According to r²SCAN + SOC, ZnFeHf2 (space group P4/mmm, #123) has an anisotropy constant K of 1.15 MJ/m³, a magneto-crystalline anisotropy energy E_MCA of 0.49 meV per magnetic atom and a spin magnetization of 0.08 T. At the r²SCAN + SOC level, Cr3FeAl2 (space group P4mm) shows an anisotropy constant K of -0.46 MJ/m³, a magneto-crystalline anisotropy energy E_MCA of -0.057 meV per magnetic atom and a spin magnetization of 0.26 T. At the r²SCAN + SOC level, SrMnAs2O8 (space group C2/m, #12) shows an anisotropy constant K of 0.045 MJ/m³ and a magneto-crystalline anisotropy energy E_MCA of 0.045 meV per magnetic atom. At the r²SCAN + SOC level, Cr13Mn3 (space group Amm2) shows an anisotropy constant K of 0.035 MJ/m³ and a magneto-crystalline anisotropy energy E_MCA of 0.0030 meV per magnetic atom. At the r²SCAN + SOC level, 1T-manganese diselenide shows an anisotropy constant K of 1.75 MJ/m³, a magneto-crystalline anisotropy energy E_MCA of 0.68 meV per magnetic atom, an anisotropy field of 7.8 T, a dimensionless magnetic hardness (κ) of 2.63, an upper bound on (BH)_max of 63 kJ/m³ and a spin magnetization of 0.56 T. Experimentally, MnSe2 (P-3m1) has a saturation moment per atom of 1.3 μB (monolayer, film, approximate, MBE-grown on GaSe-seeded GaAs). At the r²SCAN + SOC level, La2MnCu3Ge4 (space group P-4m2) shows an anisotropy constant K of -0.21 MJ/m³, a magneto-crystalline anisotropy energy E_MCA of -0.24 meV per magnetic atom and a spin magnetization of 0.25 T. At the r²SCAN + SOC level, Ni7Mn2Y3 (space group R-3m, #166) shows an anisotropy constant K of -1.05 MJ/m³ and a magneto-crystalline anisotropy energy E_MCA of -0.58 meV per magnetic atom. At the r²SCAN + SOC level, manganese(II) selenite (space group Pnma, #62) shows an anisotropy constant K of 0.083 MJ/m³ and a magneto-crystalline anisotropy energy E_MCA of 0.032 meV per magnetic atom. According to r²SCAN + SOC, MnTi2Te4 (space group C2/m) has an anisotropy constant K of 0.33 MJ/m³, a magneto-crystalline anisotropy energy E_MCA of 0.12 meV per magnetic atom and a spin magnetization of 0.19 T. According to r²SCAN + SOC, PtRh6Ni2 (space group C2/m, #12) has an anisotropy constant K of 2.76 MJ/m³, a magneto-crystalline anisotropy energy E_MCA of 1.0 meV per magnetic atom, an anisotropy field of 17 T, a dimensionless magnetic hardness (κ) of 4.55, an upper bound on (BH)_max of 33 kJ/m³ and a spin magnetization of 0.41 T. According to r²SCAN + SOC, MoFeCoNi (space group I-4m2) has an anisotropy constant K of 0.82 MJ/m³, a magneto-crystalline anisotropy energy E_MCA of 0.12 meV per magnetic atom, an anisotropy field of 2.9 T, a dimensionless magnetic hardness (κ) of 1.41, an upper bound on (BH)_max of 103 kJ/m³ and a spin magnetization of 0.72 T. At the r²SCAN + SOC level, Ni2CoMn (space group P4/mmm, #123) shows an anisotropy constant K of 1.24 MJ/m³, a magneto-crystalline anisotropy energy E_MCA of 0.088 meV per magnetic atom, an anisotropy field of 1.8 T, a dimensionless magnetic hardness (κ) of 0.71, an upper bound on (BH)_max of 611 kJ/m³ and a spin magnetization of 1.75 T. According to r²SCAN + SOC, BaSn2F11 (space group Cmmm) has an anisotropy constant K of 0.030 MJ/m³ and a magneto-crystalline anisotropy energy E_MCA of 0.050 meV per magnetic atom. At the r²SCAN + SOC level, RbFeCl4 (space group Pnma) shows an anisotropy constant K of 0.025 MJ/m³. At the r²SCAN + SOC level, GaCoCrC (space group P-3m1, #164) shows an anisotropy constant K of 0.24 MJ/m³ and a magneto-crystalline anisotropy energy E_MCA of 0.064 meV per magnetic atom. At the r²SCAN + SOC level, MnCd3S4 (space group P-43m, #215) shows an anisotropy constant K of 0.022 MJ/m³ and a magneto-crystalline anisotropy energy E_MCA of 0.027 meV per magnetic atom.